At the r2SCAN+rVV10 with HSE06 band edges level, monoclinic NbSe3(001) on zinc-blende AlSb(110) (remark: this method failed a lab check: a barrier's change between two metals on one substrate) shows an n-SBH of 0.934 eV and a p-SBH of 0.620 eV.
At the DFT-r2SCAN level, Cd on SiGe(110) shows an areal energy density of the interface of 0.732 J/m².
At the r2SCAN+rVV10 level, amorphous In0.48Sn0.25Ga0.18Al0.09Ox (remark: a learned potential made the glass; this method failed its lab check; its conductivities tend to be low) shows an Allen–Feldman κ at 600 K of 0.893 W/(m·K).
At the DFT-PBEsol level, ZrCu6Al (space group P4/mmm) (on the lattice of ZrPt6Al) shows a calculated band gap Eg of 0.00 eV.